First-principles data

orthorhombic Bi4Pd3Sr2 (space group Fmmm, no. 69); r2SCAN+rVV10; absorption of a small sphere in water (400 to 700 nm): 17 μm²/μm³; absorption of a small sphere in water (700 to 1350 nm): 6.1 μm²/μm³
CuAu4Zn5 (space group P4/mmm); DFT (r2SCAN); absorption of a small sphere in water (400 to 700 nm): 18 μm²/μm³; absorption of a small sphere in water (700 to 1350 nm): 1.2 μm²/μm³
tetragonal Pd7W (space group I4/mmm, no. 139); DFT (r2SCAN); absorption of a small sphere in water (400 to 700 nm): 11 μm²/μm³; absorption of a small sphere in water (700 to 1350 nm): 2.6 μm²/μm³
orthorhombic FeNi (space group Pmmn, no. 59); DFT (r2SCAN); absorption of a small sphere in water (400 to 700 nm): 14 μm²/μm³; absorption of a small sphere in water (700 to 1350 nm): 4.8 μm²/μm³
Y3ScCSb2 (space group Immm); DFT (r2SCAN); absorption of a small sphere in water (400 to 700 nm): 12 μm²/μm³; absorption of a small sphere in water (700 to 1350 nm): 10 μm²/μm³
cubic Ag4F12Sr (space group Im-3m, no. 229); DFT (r2SCAN); absorption of a small sphere in water (400 to 700 nm): 76 μm²/μm³; absorption of a small sphere in water (700 to 1350 nm): 13 μm²/μm³
orthorhombic AlIn2Ir2NiZr3 (space group Amm2, no. 38); DFT (r2SCAN); absorption of a small sphere in water (400 to 700 nm): 12 μm²/μm³; absorption of a small sphere in water (700 to 1350 nm): 3.9 μm²/μm³
tetragonal Rh3Ti5 (space group P4/mmm, no. 123); DFT (r2SCAN); absorption of a small sphere in water (400 to 700 nm): 12 μm²/μm³; absorption of a small sphere in water (700 to 1350 nm): 4.2 μm²/μm³
cubic AlNb6Sb (space group Pm-3, no. 200); DFT (r2SCAN); absorption of a small sphere in water (400 to 700 nm): 11 μm²/μm³; absorption of a small sphere in water (700 to 1350 nm): 4.0 μm²/μm³
tetragonal Al6CaIr (space group P4/mmm, no. 123); DFT (r2SCAN); absorption of a small sphere in water (400 to 700 nm): 18 μm²/μm³; absorption of a small sphere in water (700 to 1350 nm): 6.1 μm²/μm³
tetragonal SeSnY2 (space group I41/amd, no. 141); r2SCAN+rVV10; absorption of a small sphere in water (400 to 700 nm): 17 μm²/μm³; absorption of a small sphere in water (700 to 1350 nm): 6.7 μm²/μm³
orthorhombic Cu4Sb4Sr3 (space group Immm, no. 71); DFT (r2SCAN); absorption of a small sphere in water (400 to 700 nm): 9.6 μm²/μm³; absorption of a small sphere in water (700 to 1350 nm): 3.3 μm²/μm³
orthorhombic In2NiTb (space group Cmcm, no. 63); DFT (r2SCAN); absorption of a small sphere in water (400 to 700 nm): 15 μm²/μm³; absorption of a small sphere in water (700 to 1350 nm): 5.3 μm²/μm³
tetragonal Ge2Pt2Th (space group P4/nmm, no. 129); DFT (r2SCAN); absorption of a small sphere in water (400 to 700 nm): 15 μm²/μm³; absorption of a small sphere in water (700 to 1350 nm): 6.4 μm²/μm³
TaNbAu4 (space group Cmmm); DFT (r2SCAN); absorption of a small sphere in water (400 to 700 nm): 22 μm²/μm³; absorption of a small sphere in water (700 to 1350 nm): 3.9 μm²/μm³
orthorhombic Ca2N2Sn3Sr5 (space group Cmmm, no. 65); DFT (r2SCAN); absorption of a small sphere in water (400 to 700 nm): 12 μm²/μm³; absorption of a small sphere in water (700 to 1350 nm): 3.4 μm²/μm³
tetragonal AlB2Ir5Y2 (space group P4/mbm, no. 127); DFT (r2SCAN); absorption of a small sphere in water (400 to 700 nm): 12 μm²/μm³; absorption of a small sphere in water (700 to 1350 nm): 4.7 μm²/μm³
Sc3RuZn2 (space group Cmmm); DFT (r2SCAN); absorption of a small sphere in water (400 to 700 nm): 15 μm²/μm³; absorption of a small sphere in water (700 to 1350 nm): 7.9 μm²/μm³
tetragonal AuP2Sc (space group P4/nmm, no. 129); DFT (r2SCAN); absorption of a small sphere in water (400 to 700 nm): 15 μm²/μm³; absorption of a small sphere in water (700 to 1350 nm): 5.2 μm²/μm³
hexagonal CuLaRh4 (space group P-6m2, no. 187); DFT (r2SCAN); absorption of a small sphere in water (400 to 700 nm): 13 μm²/μm³; absorption of a small sphere in water (700 to 1350 nm): 3.6 μm²/μm³
YCu6Ga6 (space group Immm); DFT (r2SCAN); absorption of a small sphere in water (400 to 700 nm): 12 μm²/μm³; absorption of a small sphere in water (700 to 1350 nm): 4.6 μm²/μm³
cubic B6Mg3Ni20 (space group Fm-3m, no. 225); DFT (r2SCAN); absorption of a small sphere in water (400 to 700 nm): 19 μm²/μm³; absorption of a small sphere in water (700 to 1350 nm): 4.2 μm²/μm³
rhombohedral La2STe (space group R-3m, no. 166); r2SCAN+rVV10; absorption of a small sphere in water (400 to 700 nm): 23 μm²/μm³; absorption of a small sphere in water (700 to 1350 nm): 13 μm²/μm³
orthorhombic IrNb14Ru (space group Cmmm, no. 65); DFT (r2SCAN); absorption of a small sphere in water (400 to 700 nm): 12 μm²/μm³; absorption of a small sphere in water (700 to 1350 nm): 3.3 μm²/μm³